Calculated properties

According to r2SCAN+rVV10, the orthorhombic germanium monosulfide (100)/rhombohedral molybdenum disulfide (0001) interface has a work of separation of 0.42 J/m², a shortest interatomic distance across the interface of 3.27 angstrom and an interface dipole potential of -0.14 eV.
According to r2SCAN+rVV10, the hexagonal manganese telluride (0001)/rhombohedral antimony telluride (0001) interface has a work of separation of 0.210 J/m², a shortest interatomic distance across the interface of 4.07 angstrom and an interface dipole potential of -0.148 eV.
At the r2SCAN+rVV10 level, the rhombohedral boron subphosphide (01-12)/orthorhombic zirconia(210) interface shows a work of separation of 2.28 J/m², a shortest interatomic distance across the interface of 1.44 angstrom and an interface dipole potential of 1.59 eV.
At the r2SCAN+rVV10 level, the monoclinic strontium metaniobate (101)/trigonal barium zincate (10-10) interface shows a work of separation of 1.56 J/m², a shortest interatomic distance across the interface of 1.91 angstrom and an interface dipole potential of 2.12 eV.
According to r2SCAN+rVV10, F-43m ZnSe(110) on C2/m Gd3BiO3(100) has a work of separation of 1.11 J/m², a shortest interatomic distance across the interface of 2.00 angstrom and an interface dipole potential of 1.21 eV.
At the r2SCAN+rVV10 level, the orthorhombic silicon disulfide (010)/tetragonal strontium molybdate (001) interface shows a work of separation of 0.385 J/m², a shortest interatomic distance across the interface of 3.10 angstrom and an interface dipole potential of -0.416 eV.
According to r2SCAN+rVV10, magnesium(0001) on top of titanium nitride (110) has a work of separation of 2.23 J/m², a work of adhesion W_ad (at most 2γ_metal) of 1.33 J/m², a contact angle of 0 degrees and an interfacial distance of 1.91 angstrom.
According to r2SCAN+rVV10, bilayer Cr3Se4 (remark: this method failed a lab check: work of separation) has a work of separation of 0.372 J/m².
At the r2SCAN+rVV10 level, the orthorhombic zirconium disilicide (010)/cubic Ni3Ge(111) interface shows a work of separation of 3.90 J/m², a shortest interatomic distance across the interface of 2.25 angstrom and an interfacial contact potential of 0.32 eV.
According to r2SCAN+rVV10, the rhombohedral Pt3Te4(0001)/cubic SiC2N4(100) interface (remark: this method failed a lab check: work of separation) has a work of separation of 0.45 J/m².
At the r2SCAN+rVV10 level, the cubic calcium sulfide (100)/cubic magnesium stannide (110) interface, fit 2 shows a work of separation of 0.399 J/m², a shortest interatomic distance across the interface of 2.69 angstrom and an interface dipole potential of -1.39 eV.
According to r2SCAN+rVV10, the trigonal cadmium metaarsenate (10-12)/orthorhombic magnesium orthosilicate (010) interface has a work of separation of 1.79 J/m², a shortest interatomic distance across the interface of 1.77 angstrom and an interface dipole potential of 1.44 eV.